Computed values

[DFT-r2SCAN] Zn₅Ga₆Al [C2/m]: unit cell volume (24 atoms) = 392.4 Å³, volume per atom = 16.35 Å³
[PET-MAD-S 1.6 (machine-learned potential)] CuGaSeTe [P3m1]: unit cell volume = 98.73 Å³, number of atoms in the cell = 4
[HISS] MgTa₂O₆ [Amm2]: unit cell volume = 306.4 Å³, number of formula units Z = 2
[DFT-r2SCAN] Pt₃AuO₆ [Cmmm]: unit cell volume = 236.2 Å³, number of atoms in the cell = 20, volume per atom = 11.81 Å³
[LAK] cubic Co₃O₄: unit cell volume = 543.2 Å³, number of formula units Z = 8
[DFT-PBEsol] CuWO3 [Pm-3m]: unit cell volume (Z = 1) = 57.62 Å³, volume per atom = 11.53 Å³
[r2SCAN+D3(BJ)] BiSeBr [P3m1]: unit cell volume = 95.03 Å³, number of formula units Z = 1
[DFT-PBEsol] SrAsP [Pna2₁]: unit cell volume = 340.3 Å³, number of atoms in the cell = 12
[DFT-PBE] MgHgSeTe [R3m]: unit cell volume (hexagonal axes) = 382.4 Å³, number of atoms in the cell = 12
[SevenNet-l3i5 (machine-learned potential)] Ni2GeSi [Pmc21]: unit cell volume = 102.5 Å³, number of formula units Z = 2, volume per atom = 12.81 Å³
[DFT-r2SCAN] Li₂SrAg₂Sb₂ [R3̄m]: unit cell volume (hexagonal axes, 21 atoms) = 487.6 Å³
[DFT (LDA)] Ga₂AlSb₃ [I4̄m2]: unit cell volume (12 atoms) = 334.4 Å³, volume per atom = 27.87 Å³
[r2SCANh] B2 SrO: unit cell volume = 29.68 Å³, number of atoms in the cell = 2
[DFT-PBEsol] USiS [P4/nmm]: unit cell volume (Z = 2) = 107.9 Å³
[DFT-r2SCAN] Co₃GeSi₂ [P3]: unit cell volume (Z = 4) = 264.0 Å³
[DFT-PBEsol] Cs₂NaAsF₆ [Fm3̄m]: unit cell volume = 692.3 Å³, number of atoms in the cell = 40